First-principles data

| compound | space group | method | result |
|---|---|---|---|
| VNa₂O₃ | C2/m, No. 12 | r2SCAN+rVV10 | cell volume V 253.4 Å³; number of formula units Z 4; volume per atom 10.56 Å³ |
| K2SbF5 | Cmcm | r2SCAN+rVV10 | unit cell volume 519.4 Å³; number of formula units Z 4; volume per atom 16.23 Å³ |
| GaAuSeTe | R3m, No. 160 | SevenNet-0 (machine-learned potential) | cell volume (hexagonal axes) 344.8 Å³; number of formula units Z 3; volume per atom 28.73 Å³ |
| Rb2Pd3Se4 | Fmmm | DFT-r2SCAN | conventional cell volume 988.0 Å³; number of formula units Z 4 |
| ordered Sr₀.₇₅Ca₀.₂₅ClBr | Cm, No. 8 | optB88-vdW | unit-cell volume 751.9 Å³; number of atoms in the cell 24 |
| InNb₆Ta | Pm3̄, No. 200 | SOGGA11 | volume of the conventional unit cell (Z = 1) 149.1 Å³; volume per atom 18.64 Å³ |
| CrRuTlO₆ | P3̄1c, No. 163 | SevenNet-0 (machine-learned potential) | cell volume 220.5 Å³; number of atoms in the cell 18; volume per atom 12.25 Å³ |
| Sn₂NiCaGe | I4mm, No. 107 | DFT-HSE06 | unit cell volume 216.9 Å³; number of formula units Z 2 |
| Ir₂GeSi | P2₁, No. 4 | DFT-PBE | unit cell volume 114.0 Å³; number of formula units Z 2 |
| Al₃P₂As | P3m1, No. 156 | DFT-PBEsol | cell volume (6 atoms) 127.5 Å³ |
| Rb₂GeCl₄ | C2/m, No. 12 | PET-OMat-S (machine-learned potential) | unit cell volume 433.6 Å³; number of atoms in the cell 14 |
| ZnRuLaSr₃O₈ | Amm2, No. 38 | DFT-PBEsol | conventional cell volume 381.0 Å³; number of formula units Z 2 |
| B2 CuPd | - | DFT-r2SCAN | unit-cell volume (2 atoms) 26.46 Å³ |
| BeMgSe₂ | Pmn2₁, No. 31 | r2SCAN+rVV10 | cell volume 1498 Å³; number of formula units Z 20 |
| AlCuCoTa | Pmm2, No. 25 | PET-OMat-S (machine-learned potential) | volume of the unit cell 55.29 Å³; number of formula units Z 1 |
| IrAsTe | Pca2₁, No. 29 | MACE-MPA-0+D3(BJ) (machine-learned potential) | unit cell volume (12 atoms) 236.5 Å³ |
| GaRhNiTi | I4̄m2, No. 119 | DFT-r2SCAN | cell volume V 106.2 Å³; number of formula units Z 2; volume per atom 13.28 Å³ |
| CaTlSbBr2Cl4 | C2 | DFT-r2SCAN | unit-cell volume (18 atoms) 614.2 Å³; volume per atom 34.12 Å³ |
| Zn₂MgSe₂S | Cm, No. 8 | DFT-PBEsol | unit-cell volume 269.8 Å³; number of atoms in the cell 12; volume per atom 22.48 Å³ |
| NbTaLi₂O₆ | R3, No. 146 | DFT-PBE | unit-cell volume (hexagonal axes) 345.4 Å³; number of formula units Z 3 |
| FeMn | P6̄m2, No. 187 | DFT (LDA) | unit-cell volume (Z = 1) 19.62 Å³ |
| AlYSiS | P3m1, No. 156 | DFT-r2SCAN | unit cell volume (Z = 1) 90.76 Å³ |
| Pb3SrO4 | Cmmm | DFT-r2SCAN | volume of the conventional unit cell (16 atoms) 281.6 Å³ |
| rutile RuO₂ | - | MACE-MPA-0 (machine-learned potential) | unit-cell volume (6 atoms) 65.84 Å³ |